Simulation summary

r2SCAN + SOC predicts that Sb<sub>2</sub>S<sub>3</sub> (C2/m) (remark: The undoped crystal's own electrons and holes change the coefficient by 10 μV/K or more up to 10¹⁸ per cm³ at 900 K, and the second set's often at heavier doping and lower temperature too. Those values hang on the gap, and on giving electrons and holes the same relaxation time. r2SCAN usually makes a gap too narrow. HSE06 gives these bands a gap of 1.69 eV) has a Seebeck coefficient along the maximum-conductivity direction at zero doping and T = 900 K of -389 uV/K, a 900 K undoped thermopower along the axis of second-highest σ of -457 uV/K and a S (undoped, third-best conducting axis, 900 K) of -200 uV/K.